DFT results

When a native silver interstitial in AgAuAs2Te2 (Cc) is calculated with r2SCAN+rVV10 (remark: may include the filling of a band), the binding energy of one added Ag atom is -0.80 eV.